DFT results

SrTiTeO6 in P-31c
functional: r²SCAN
electron mass (in the ab plane): 0.85 m_e
electron mass (along c): 27 m_e